Calculated properties

Calculations on the Ca 2p core level of Ca3V2O8 (C2/m) (reference: calcium, in space group 225) with r2SCAN yield a binding energy relative to the valence band maximum of 344.44 eV, a XPS chemical shift of -1.76 eV, an initial-state BE shift of -4.45 eV and a screening contribution to the core-level shift of 2.68 eV.
With r2SCAN, we obtain for Ca5Sb3 (P63/mcm) a computed VBM–CBM gap of 0.0 eV.
With r²SCAN+U with the gap of HSE06, with independent particles, we obtain for ZnV$_{13}$O$_{18}$ (P1) a 193 nm k value of the film of 0.59 and a Re(ñ) of the film at 193 nm of 2.39.
With r²SCAN+rVV10, we obtain for Pm-3m ScPt3(111) on P-6m2 WN(0001) a work of separation of 5.90 J/m², a shortest film–substrate distance of 2.70 Å and a contact potential V$_c$ of -0.38 eV.
With r²SCAN+rVV10, we obtain for GaPSe4 (P-42c) an energy separation between the two highest valence bands of 0.50 eV.
Calculations on Au$_2$O$_2$(SO$_4$) (Pc) with r2SCAN yield a closest S–O contact distance of 1.48 Å and a closest Au–O contact distance of 1.93 Å.
Calculations on Bi2OSeCl2 (Cm) with HSE06+D3(BJ) yield a volume per atom of 24 A^3/atom.
Calculations on YZnSn$_2$ (P4/nmm) (uniaxial [100] strain of +3.6%) with r2SCAN yield a c-axis length of 9.784 Å, a theoretical density of 6.889 g/cc, an average nearest-neighbor distance of 2.961 Å, a minimum distance from Zn to its nearest neighbors of 2.775 Å, a longest Zn–X distance (X = first-shell neighbor) of 3.322 Å and a strain averaged over the two transverse directions of -1.020 %.